{"compound": "ZnHf2Se4", "space_group": "Fd-3m", "method": "r²SCAN", "bulk modulus B [GPa]": 80}
{"compound": "Sc5HfN6", "space_group": "C2/m", "method": "PET-OMAD-S (machine-learned potential)", "bulk modulus B [GPa]": 200}
{"compound": "SiH4", "space_group": "I-43m", "method": "rVV10", "bulk modulus B [GPa]": 6, "experiment": "SiH4 (silane IV, monoclinic, P21/c): bulk modulus 7.3 GPa (polycrystal, 298 K, high-pressure phase, extrapolated to zero pressure from 12.6-23.5 GPa, K0' fixed at 4, high-pressure X-ray diffraction)"}
{"compound": "MgFePd6", "space_group": "Cmmm", "method": "PET-OMat-S (machine-learned potential)", "bulk modulus B [GPa]": 132}